Calculated properties

1. C10H6S2 (P-1), at 0.5 GPa: HSE06+D3 first-shell S bond distance (max.) 1.727 angstrom, ΔV/V_0 -4.307 %